First-principles data

| compound | symmetry | theory | result |
|---|---|---|---|
| Hf6RuAs2 | P-62m, No. 189 | r2SCAN meta-GGA | states at the Fermi level per eV per atom of its element (Hf 5d) 0.84; states at the Fermi level per eV per atom of its element (Ru 4d) 0.66; states at the Fermi level per eV per atom of its element (As 4s) 0.011; states at the Fermi level per eV per atom of its element (As 4p) 0.070 |
| TaNbB | Cmcm, No. 63 | r2SCAN meta-GGA | states at the Fermi level per eV per atom of its element (Ta 5d) 0.60; states at the Fermi level per eV per atom of its element (Nb 4d) 0.61; states at the Fermi level per eV per atom of its element (B 2p) 0.11 |
| TaCr2Si6 | C222, No. 21 | r2SCAN meta-GGA | states at the Fermi level per eV per atom of its element (Ta 5d) 0.19; states at the Fermi level per eV per atom of its element (Cr 3d) 0.43; states at the Fermi level per eV per atom of its element (Si 3p) 0.024 |
| Zr2Au4Zn3 | C2/m, No. 12 | r2SCAN meta-GGA | states at the Fermi level per eV per atom of its element (Zr 4d) 1.03; states at the Fermi level per eV per atom of its element (Au 5d) 0.086; states at the Fermi level per eV per atom of its element (Zn 3d) 0.007 |
| KPtSn3 | I4mm, No. 107 | r2SCAN meta-GGA | states at the Fermi level per eV per atom of its element (Pt 5d) 0.25; states at the Fermi level per eV per atom of its element (Sn 5s) 0.079; states at the Fermi level per eV per atom of its element (Sn 5p) 0.49 |
| Ca3Mg9Zn2 | Immm, No. 71 | r2SCAN meta-GGA | states at the Fermi level per eV per atom of its element (Ca 3d) 0.86; states at the Fermi level per eV per atom of its element (Zn 3d) 0.004 |
| RhZn3 | Pmmn | r2SCAN meta-GGA | states at the Fermi level per eV per atom of its element (Rh 4d) 0.54; states at the Fermi level per eV per atom of its element (Zn 3d) 0.009 |
| Sc3MgRh4 | R-3m, No. 166 | r2SCAN meta-GGA | states at the Fermi level per eV per atom of its element (Sc 3d) 0.35; states at the Fermi level per eV per atom of its element (Rh 4d) 0.12 |
| Sc6NiSi2 | P-62m, No. 189 | r2SCAN meta-GGA | states at the Fermi level per eV per atom of its element (Sc 3d) 0.74; states at the Fermi level per eV per atom of its element (Ni 3d) 0.32; states at the Fermi level per eV per atom of its element (Si 3p) 0.29 |
| TiNbSnN | P-6m2, No. 187 | r2SCAN meta-GGA | states at the Fermi level per eV per atom of its element (Ti 3d) 0.67; states at the Fermi level per eV per atom of its element (Nb 4d) 0.68; states at the Fermi level per eV per atom of its element (Sn 5s) 0.027; states at the Fermi level per eV per atom of its element (Sn 5p) 0.19; states at the Fermi level per eV per atom of its element (N 2p) 0.082 |
| Sr2GaTcO6 | Fm-3m, No. 225 | r2SCAN meta-GGA | states at the Fermi level per eV per atom of its element (Sr 4d) 0.043; states at the Fermi level per eV per atom of its element (Ga 4s) 0.001; states at the Fermi level per eV per atom of its element (Ga 4p) 0.015; states at the Fermi level per eV per atom of its element (Tc 4d) 1.57; states at the Fermi level per eV per atom of its element (O 2p) 0.22 |
| ordered Ta1.5Nb0.5Co | Fmm2, No. 42 | r2SCAN meta-GGA | states at the Fermi level per eV per atom of its element (Ta 5d) 0.75; states at the Fermi level per eV per atom of its element (Nb 4d) 0.87; states at the Fermi level per eV per atom of its element (Co 3d) 0.52 |
| LaPtCuGa5 | Imm2, No. 44 | r2SCAN meta-GGA | states at the Fermi level per eV per atom of its element (La 5d) 0.56; states at the Fermi level per eV per atom of its element (La 4f) 0.14; states at the Fermi level per eV per atom of its element (Pt 5d) 0.21; states at the Fermi level per eV per atom of its element (Cu 3d) 0.15; states at the Fermi level per eV per atom of its element (Ga 4s) 0.078; states at the Fermi level per eV per atom of its element (Ga 4p) 0.26 |
| Ba2CaAuO6 | Fm-3m, No. 225 | r2SCAN meta-GGA | states at the Fermi level per eV per atom of its element (Ba 5d) 0.10; states at the Fermi level per eV per atom of its element (Ca 3d) 0.025; states at the Fermi level per eV per atom of its element (Au 5d) 0.96; states at the Fermi level per eV per atom of its element (O 2p) 1.17 |
| YTaN2 | R-3m, No. 166 | r2SCAN meta-GGA | states at the Fermi level per eV per atom of its element (Y 4d) 0.23; states at the Fermi level per eV per atom of its element (Ta 5d) 0.81; states at the Fermi level per eV per atom of its element (N 2p) 0.10 |
| Y8InSn5 | I-4, No. 82 | r2SCAN meta-GGA | states at the Fermi level per eV per atom of its element (Y 4d) 0.54; states at the Fermi level per eV per atom of its element (In 5s) 0.014; states at the Fermi level per eV per atom of its element (In 5p) 1.39; states at the Fermi level per eV per atom of its element (Sn 5s) 0.012; states at the Fermi level per eV per atom of its element (Sn 5p) 0.28 |